Calculated properties

[PBEsol] InGa [#187]: unit-cell volume (2 atoms) = 44.32 Å³
[PBE] AlTaO4 [I41md]: unit-cell volume = 254.5 Å³, number of formula units Z = 4, volume per atom = 10.60 Å³
[r2SCAN+rVV10] GeSe [#63]: unit-cell volume (8 atoms) = 210.2 Å³, volume per atom = 26.27 Å³
[PET-OMat-S (machine-learned potential)] Ni2GeO4 [#227]: unit-cell volume = 575.0 Å³, number of atoms in the cell = 56, volume per atom = 10.27 Å³
[r2SCAN+U] La5Ti4OsO18 [#146]: unit-cell volume (hexagonal axes) = 1051 Å³, number of formula units Z = 3, volume per atom = 12.51 Å³
[r2SCAN+rVV10] Na4O(OH)2 [#139]: unit-cell volume (18 atoms) = 225.7 Å³
[GFN1-xTB (tight binding)] h-BN [P63/mmc]: unit-cell volume = 36.76 Å³, number of formula units Z = 2, volume per atom = 9.189 Å³
[SevenNet-l3i5 (machine-learned potential)] Nb2S5 [#12]: unit-cell volume = 425.2 Å³, number of formula units Z = 2
[HISS] Ag3BiSe4 [#12]: unit-cell volume = 375.5 Å³, number of formula units Z = 2, volume per atom = 23.47 Å³
[PBEsol] delafossite CuScO2 [#166]: unit-cell volume (hexagonal axes) = 151.3 Å³, number of formula units Z = 3
[PBEsol] Rb2CoF6 [#225] (remark: doubtful): unit-cell volume (Z = 4) = 590.9 Å³, volume per atom = 16.41 Å³
[TPSS] metacinnabar (HgS): unit-cell volume = 217.1 Å³, number of atoms in the cell = 8
[r²SCAN] Zn3S2Se [#119]: unit-cell volume = 246.8 Å³, number of atoms in the cell = 12, volume per atom = 20.57 Å³
[SCAN] IrO2 [P42/mnm]: unit-cell volume = 63.52 Å³, number of formula units Z = 2
[PBEsol] K2PtI6 [#225]: unit-cell volume (Z = 4) = 1353 Å³
[PET-OMat-S (machine-learned potential)] In3AlP2As2 [Pm]: unit-cell volume = 211.3 Å³, number of formula units Z = 1
[LDA] FePd2Al3 [#164]: unit-cell volume = 77.04 Å³, number of formula units Z = 1
[PBE] La2ZnSnO6 [R-3]: unit-cell volume (hexagonal axes) = 404.3 Å³, number of formula units Z = 3
[r2SCAN+U] TlNiPuF6 [#163]: unit-cell volume (18 atoms) = 335.9 Å³
[PBEsol] MgSO4 [#82]: unit-cell volume (12 atoms) = 208.0 Å³, volume per atom = 17.33 Å³
[r²SCAN] AuCu3Hg4 [#123]: unit-cell volume (Z = 1) = 137.0 Å³, volume per atom = 17.13 Å³
[PBEsol] HfSi2C3 [#36]: unit-cell volume (Z = 4) = 281.6 Å³
[PBE+D3(BJ)] WSTe [#8]: unit-cell volume (Z = 6) = 386.2 Å³
[r²SCAN] LuVO3 [Pnma]: unit-cell volume = 217.6 Å³, number of atoms in the cell = 20, volume per atom = 10.88 Å³
[PBE] Ca6LuPt3 [P63mc]: unit-cell volume = 573.2 Å³, number of formula units Z = 2
[r²SCAN] Pt2AgZn [#47]: unit-cell volume (Z = 1) = 60.93 Å³, volume per atom = 15.23 Å³
[r²SCAN] SrMg22Ga6 [#225]: unit-cell volume (116 atoms) = 2618 Å³
[PET-MAD-S 1.6 (machine-learned potential)] TlInNP [R3m]: unit-cell volume (hexagonal axes, 12 atoms) = 253.6 Å³, volume per atom = 21.14 Å³
[WC] MnS [#194]: unit-cell volume = 60.29 Å³, number of formula units Z = 2
[PBEsol] Mg2TiNi2 [#107]: unit-cell volume = 459.3 Å³, number of formula units Z = 6, volume per atom = 15.31 Å³
[mBEEF] MoSi [Cmcm]: unit-cell volume (Z = 4) = 110.4 Å³
[r²SCAN] MoRu3B8 [#25]: unit-cell volume = 107.6 Å³, number of atoms in the cell = 12